DFT results

BaGa2Te4 (space group Cccm) by r²SCAN => volume of the unit cell 1010 Å³, number of formula units Z 4, volume per atom 36.06 Å³
LuPd$_{2}$Si (space group Pnma, #62) by r²SCAN => volume of the unit cell 270.1 Å³, number of formula units Z 4
rock-salt strontium selenide (space group Fm-3m, #225) by r²SCAN => volume of the unit cell 247.4 Å³, number of formula units Z 4
CsFeMoO$_{5}$ (space group Pnma, #62) by r²SCAN => volume of the unit cell 676.5 Å³, number of atoms in the cell 32
rock-salt lead sulfide by revTPSS => volume of the unit cell 212.2 Å³, number of formula units Z 4
BaO$_{3}$Sr$_{2}$ (space group Immm, #71) by r²SCAN => volume of the unit cell 222.5 Å³, number of formula units Z 2, volume per atom 18.54 Å³
Pd (palladium) by GGA-PBEsol => volume of the unit cell (4 atoms) 57.88 Å³, volume per atom 14.47 Å³
TaGa (space group Cmcm) by PET-MAD-S 1.6 (machine-learned potential) => volume of the unit cell (Z = 4) 130.2 Å³, volume per atom 16.28 Å³
rhombohedral bismuth triiodide by RPBE (remark: it relaxed far from the starting structure) => volume of the unit cell (hexagonal axes) 1476 Å³, number of formula units Z 6
Co$_{2}$Cu$_{2}$Ni (space group C2/m, #12) by EAM (force field) => volume of the unit cell 113.4 Å³, number of atoms in the cell 10, volume per atom 11.34 Å³
C$_{4}$N$_{7}$PZn$_{4}$ (space group P1, #1) by HSE06 => volume of the unit cell 233.4 Å³, number of atoms in the cell 16
Pb2Te2O7 (space group Ima2) by r2SCANh => volume of the unit cell (44 atoms) 669.7 Å³
ZrTa2Ru6In3 (space group Cmmm) by N12 => volume of the unit cell (24 atoms) 387.2 Å³
Cu$_{2}$NbPd$_{9}$ (space group P4/mmm, #123) by r²SCAN => volume of the unit cell 175.0 Å³, number of atoms in the cell 12
CuPt-ordered AsGa$_{2}$P by PBE+D3(BJ) => volume of the unit cell (hexagonal axes, 12 atoms) 259.8 Å³, volume per atom 21.65 Å³
MgMoO$_{6}$Pb$_{2}$ (space group C2/m, #12) by revPBE+U => volume of the unit cell 266.2 Å³, number of atoms in the cell 20, volume per atom 13.31 Å³